Calculated properties

## MnSr₂O₃Cl in P4/nmm
r2SCAN+U results
remark: the magnetic order is undecided
magnetic moment per formula unit: 4.00 μB

## Zr₂HfN₄ in Cmc2₁
r²SCAN results
magnetic moment per formula unit: 0.00 μB

## GeAsS in P3m1
r2SCAN+D4 results
magnetic moment per formula unit: 0.00 μB

## V₁₂Ag₁₂BrF₇₁ in Pm
r²SCAN results
magnetic moment per formula unit: 0.00 μB

## Zn₅Se₄S in P3m1
r2SCAN+rVV10 results
magnetic moment per formula unit: 0.00 μB

## CrBaNaH₆ in F4̄3m
r²SCAN results
magnetic moment per formula unit: 0.00 μB

## CrAuCs₂Cl₆ in I4/mmm
r2SCAN+U results
magnetic moment per formula unit: 0.00 μB

## TcMo₄P₅ in P6̄m2
GGA-PBEsol results
magnetic moment per formula unit: 0.00 μB

## Mg2Ni6B in P4/mmm
r²SCAN results
magnetic moment per formula unit: 0.68 μB

## (H3O)Cl in R3m
r2SCAN+rVV10 results
magnetic moment per formula unit: 0.00 μB

## RbCdBr3 in I4/mcm
r2SCAN+rVV10 results
magnetic moment per formula unit: 0.00 μB

## orthorhombic barium vanadium trisulfide
GGA-PBEsol results
magnetic moment per formula unit: 0.49 μB

## CaY3MgInSe8 in Pmn21
r2SCAN+rVV10 results
magnetic moment per formula unit: 0.00 μB

## Sn₃Ge in P4̄m2
r²SCAN results
magnetic moment per formula unit: 0.00 μB

## B2 TiAu in Pm3̄m
MS2 results
remark: another spin order may be lower
magnetic moment per formula unit: 1.05 μB

## Al₃Sc₁₀Sb₃ in P6̄2m
r²SCAN results
magnetic moment per formula unit: 0.86 μB